Al2AmCmO6 [Imm2, no. 44] | r²SCAN | effective density of states in the valence band at 300 K: 9.3e+19 per cm³ | energy offset ΔE to the next same-spin valence band: 0.05 eV | separation of the valence-band edges of the two spin channels: 1.12 eV
La3Gd5O12 [I212121] | r²SCAN | effective density of states in the valence band at 300 K: 2.9e+20 per cm³ | energy offset ΔE to the next same-spin valence band: 0.00 eV | separation of the valence-band edges of the two spin channels: 0.06 eV
CrY4OS6 [Pmn21, no. 31] | r²SCAN | effective density of states in the valence band at 300 K: 2.3e+20 per cm³ | energy offset ΔE to the next same-spin valence band: 0.00 eV | separation of the valence-band edges of the two spin channels: 0.05 eV
Rb2SrV3F12 [C2/m] | r2SCAN+U | effective density of states in the valence band at 300 K: 3.5e+20 per cm³ | energy offset ΔE to the next same-spin valence band: 0.11 eV
Fe2PdBr6Cl2 [P-3] | r2SCAN+U+rVV10 | effective density of states in the valence band at 300 K: 2.6e+20 per cm³ | energy offset ΔE to the next same-spin valence band: 0.00 eV | separation of the valence-band edges of the two spin channels: 0.48 eV